MgAgGe in P4/nmm / PBEsol / mass density: 6.08 g cm⁻³ / total density of states (TDOS) at E_F: 0.30 per eV per atom
B4 Mg1 Ni2 Sc3 in Pmmm / PBE / mass density: 4.36 g cm⁻³ / decomposition energy ΔE_d (compound minus competing phases): 68 meV/atom / cohesive energy: 5.43 eV atom⁻¹ / total density of states (TDOS) at E_F: 0.33 per eV per atom
Cs4 Mn1 Sr1 Te4 in I222 / PBE / mass density: 3.97 g cm⁻³ / decomposition energy ΔE_d (compound minus competing phases): 50 meV/atom / cohesive energy: 2.82 eV atom⁻¹
BaMg2Ag3 in I4/mmm / r2SCAN / mass density: 5.33 g cm⁻³ / decomposition energy ΔE_d (compound minus competing phases): 143 meV/atom / cohesive energy: 2.44 eV atom⁻¹ / total density of states (TDOS) at E_F: 0.52 per eV per atom
NiNbF6 in P-1 / r2SCAN+U / mass density: 4.15 g cm⁻³ / decomposition energy ΔE_d (compound minus competing phases): 47 meV/atom
half-Heusler HfRhSb in F-43m / r2SCAN / mass density: 10.89 g cm⁻³ / decomposition energy ΔE_d (compound minus competing phases): -299 meV/atom / cohesive energy: 5.84 eV atom⁻¹
YZnSi in P-6m2 / r2SCAN / mass density: 5.15 g cm⁻³ / cohesive energy: 4.14 eV atom⁻¹ / total density of states (TDOS) at E_F: 0.39 per eV per atom
Br1 N1 Zr1 in Pmmn / rev-vdW-DF2 / mass density: 4.74 g cm⁻³ / decomposition energy ΔE_d (compound minus competing phases): 44 meV/atom
Ir1 Zn1 in P-6m2 / r2SCAN / mass density: 15.46 g cm⁻³ / cohesive energy: 4.52 eV atom⁻¹ / total density of states (TDOS) at E_F: 0.37 per eV per atom
Ra2 Te4 Zr1 in I4/mmm / r2SCAN+rVV10 / mass density: 6.28 g cm⁻³ / decomposition energy ΔE_d (compound minus competing phases): 59 meV/atom / cohesive energy: 4.30 eV atom⁻¹
Cr1 Fe1 Li2 O4 in C2/c / PBE / mass density: 4.28 g cm⁻³ / decomposition energy ΔE_d (compound minus competing phases): 15 meV/atom / cohesive energy: 4.91 eV atom⁻¹
Be5 Mo1 Ni4 in P4/mmm / r2SCAN / mass density: 6.68 g cm⁻³ / decomposition energy ΔE_d (compound minus competing phases): 61 meV/atom / cohesive energy: 4.68 eV atom⁻¹ / total density of states (TDOS) at E_F: 0.43 per eV per atom
YThPSe3 in P21/m / r2SCAN+rVV10 / mass density: 7.04 g cm⁻³ / decomposition energy ΔE_d (compound minus competing phases): 54 meV/atom / cohesive energy: 5.53 eV atom⁻¹ / total density of states (TDOS) at E_F: 0.07 per eV per atom
Cl2 Cs1 Cu1 in Pa-3 / r2SCAN+rVV10 / mass density: 3.04 g cm⁻³ / decomposition energy ΔE_d (compound minus competing phases): 99 meV/atom / cohesive energy: 3.30 eV atom⁻¹
C48 Cl8 Li1 Rb7 in Pm / r2SCAN+rVV10 / mass density: 2.57 g cm⁻³ / decomposition energy ΔE_d (compound minus competing phases): 22 meV/atom / cohesive energy: 6.61 eV atom⁻¹
Cu1 Li6 Si2 in R-3m / r2SCAN / mass density: 1.86 g cm⁻³ / decomposition energy ΔE_d (compound minus competing phases): 57 meV/atom / cohesive energy: 2.73 eV atom⁻¹ / total density of states (TDOS) at E_F: 0.23 per eV per atom
Ba2 Ga1 O6 Sb1 in Fm-3m / r2SCAN / mass density: 7.13 g cm⁻³ / decomposition energy ΔE_d (compound minus competing phases): -7 meV/atom / cohesive energy: 5.07 eV atom⁻¹
Au3 Na1 Se2 in P-3m1 / r2SCAN / mass density: 7.96 g cm⁻³ / decomposition energy ΔE_d (compound minus competing phases): 79 meV/atom / cohesive energy: 3.06 eV atom⁻¹
K4 Mo1 O4 in P-1 / r2SCAN / mass density: 3.03 g cm⁻³ / cohesive energy: 4.04 eV atom⁻¹
chalcopyrite CuBS₂ / r2SCAN / mass density: 4.09 g cm⁻³ / cohesive energy: 4.44 eV atom⁻¹
Sc3Ti2Ir3 in P63/mcm / r2SCAN / mass density: 9.53 g cm⁻³ / decomposition energy ΔE_d (compound minus competing phases): 64 meV/atom / cohesive energy: 6.21 eV atom⁻¹ / total density of states (TDOS) at E_F: 0.78 per eV per atom
Li1 O2 Tl1 in R-3m / r2SCAN / mass density: 8.49 g cm⁻³ / cohesive energy: 3.57 eV atom⁻¹
3R-AgCoO₂ / PBE / mass density: 7.34 g cm⁻³ / decomposition energy ΔE_d (compound minus competing phases): -68 meV/atom / cohesive energy: 4.22 eV atom⁻¹
Au1 Cs5 Sn4 in P-1 / r2SCAN / mass density: 4.50 g cm⁻³ / decomposition energy ΔE_d (compound minus competing phases): 27 meV/atom / cohesive energy: 2.37 eV atom⁻¹